Hf₂ON₂ [P1] was studied in DFT-r2SCAN, where its mh* (13° from c*) equals 1.3 m_e, its hole mass 13° off [1−10] equals 1.7 m_e and its hole mass 2° off [110] equals 12 m_e.
CsTlHgBr₄ [P2₁/m] was studied in r2SCAN+rVV10, where its hole effective mass along [010] equals 1.3 m_e, its hole effective mass at 10° from the normal to the bc plane equals 3.0 m_e and its hole mass 10° off the c-axis equals 4.0 m_e.
(ClO₂)BF₄ [Cc] was studied in r2SCAN+rVV10, where its mh* (12° from a) equals 23 m_e and its hole effective mass along [010] equals 32 m_e.
Within DFT-r2SCAN, Rb₃TaCl₂F₆ [C2/m] is found to have a hole effective mass along [010] of 5.1 m_e and a hole effective mass along the c axis of 5.3 m_e.
Within r2SCAN+rVV10, Rb2KGaBi2 [Ibam] is found to have a hole effective mass along [010] of 1.2 m_e, a hole effective mass along the c axis of 1.3 m_e and a hole mass along the a-axis of 2.2 m_e.
K₂MgCrF₆ [I4/mmm] was studied in r2SCAN+U, where its ab-plane hole mass equals 37 m_e and its hole effective mass along the c axis equals 12 m_e.
Within r2SCAN+rVV10, TlYSiS₄ [P2₁/m] is found to have a hole effective mass along [010] of 0.61 m_e, a mh* (11° from c*) of 2.5 m_e and a mh* (11° from a) of 3.8 m_e.
Within DFT-r2SCAN, RbBa₂Mg₂F₉ [R3m] is found to have an ab-plane hole mass of 8.3 m_e and a hole effective mass along the c axis of 9.6 m_e.
Within DFT-r2SCAN, CuF2 [Pbcn] is found to have a hole effective mass along the c axis of 11 m_e, a hole mass along the a-axis of 13 m_e and a hole effective mass along [010] of 22 m_e.
Ni₂InSbO₆ [R3] was studied in r2SCAN+U, where its ab-plane hole mass equals 7.3 m_e and its hole effective mass along the c axis equals 9.3 m_e.
Within r2SCAN+rVV10, CHN₅O₂ [P2₁] is found to have a hole effective mass along [010] of 31 m_e and a mh* (2° from c*) of 39 m_e.
Ga₂S₃ [Imm2] was studied in DFT-r2SCAN, where its hole mass along the a-axis equals 0.44 m_e, its hole effective mass along the c axis equals 3.7 m_e and its hole effective mass along [010] equals 4.2 m_e.
Within r2SCAN+rVV10, C₄H₆O₆Zn [P2₁/c] is found to have a hole mass 12° off the c-axis of 2.7 m_e and a hole effective mass at 12° from the normal to the bc plane of 4.1 m_e.
Within DFT-r2SCAN, PmHoO2Te [P21/m] is found to have a hole effective mass along [010] of 0.23 m_e, a hole mass 7° off [101] of 2.2 m_e and a hole mass 15° off [10−1] of 11 m_e.
Within r2SCAN+rVV10, B₂S₂O₉ [C2] is found to have a hole mass 8° off the c-axis of 2.5 m_e, a hole effective mass along [010] of 4.8 m_e and a hole effective mass at 8° from the normal to the bc plane of 5.3 m_e.
Rb₃Bi₂ScS₆ [C2/m] was studied in r2SCAN+rVV10, where its hole effective mass along [010] equals 0.55 m_e, its hole mass along the a-axis equals 0.60 m_e and its mh* (⊥ ab plane) equals 14 m_e.
Within r2SCAN+rVV10, Li2NpSbTe4 [P2/m] is found to have a hole effective mass along [010] of 0.19 m_e and a mh* along [101] of 1.6 m_e.
Ba₂TiMoO₆ [I4/mmm] was studied in r2SCAN+U, where its ab-plane hole mass equals 5.2 m_e and its hole effective mass along the c axis equals 2.8 m_e.
Within r2SCAN+rVV10, Ir(SH)S [R3m] is found to have an ab-plane hole mass of 0.89 m_e and a hole effective mass along the c axis of 1.4 m_e.
Eu(SeO3)Cl [Pnma] was studied in DFT-r2SCAN, where its hole mass along the a-axis equals 4.7 m_e, its hole effective mass along the c axis equals 20 m_e and its hole effective mass along [010] equals 26 m_e.
Within DFT-r2SCAN, AgInS2 [R-3m] is found to have an ab-plane hole mass of 0.68 m_e and a hole effective mass along the c axis of 0.73 m_e.
NaSF5 [Pnma] was studied in DFT-r2SCAN, where its hole effective mass along [010] equals 8.0 m_e, its hole mass along the a-axis equals 9.2 m_e and its hole effective mass along the c axis equals 21 m_e.
MgB₇ [Imma] was studied in DFT-r2SCAN, where its hole effective mass along [010] equals 0.71 m_e, its hole mass along the a-axis equals 1.1 m_e and its hole effective mass along the c axis equals 1.8 m_e.
Rb2N2Te [C2/c] was studied in r2SCAN+rVV10, where its hole mass 6° off [101] equals 2.4 m_e, its hole mass 6° off [10−1] equals 2.5 m_e and its hole effective mass along [010] equals 2.6 m_e.
Within DFT-r2SCAN, YRhNpO₆ [P-31c] is found to have an ab-plane hole mass of 2.7 m_e and a hole effective mass along the c axis of 2.8 m_e.
Ag5Ni2F12 [C2/m] was studied in r2SCAN+U, where its mh* (16° from a) equals 9.5 m_e, its hole effective mass along [010] equals 13 m_e and its mh* (16° from c*) equals 31 m_e.
RbTlNbBr₆ [C2/c] was studied in r2SCAN+rVV10, where its hole mass along the a-axis equals 2.2 m_e, its hole effective mass along [010] equals 11 m_e and its hole effective mass along the c axis equals 33 m_e.
Within DFT-r2SCAN, Ag₄Cl₃F [Pmmn] is found to have a hole mass along the a-axis of 0.51 m_e, a hole effective mass along the c axis of 3.1 m_e and a hole effective mass along [010] of 9.6 m_e.
LaWBO6 [P21] was studied in DFT-r2SCAN, where its hole effective mass along [010] equals 1.6 m_e, its hole effective mass at 24° from the normal to the bc plane equals 8.6 m_e and its hole mass 5° off [10−1] equals 14 m_e.
Within DFT-r2SCAN, K3TcO5 [P3121] is found to have an ab-plane hole mass of 32 m_e and a hole effective mass along the c axis of 25 m_e.
Within r2SCAN+U, EuNiF₅ [C2/c] is found to have a hole effective mass at 2° from the normal to the bc plane of 6.1 m_e and a hole effective mass along [010] of 48 m_e.
RbC₂N₂I₃ [Pmmn] was studied in r2SCAN+rVV10, where its hole effective mass along the c axis equals 0.98 m_e and its hole effective mass along [010] equals 31 m_e.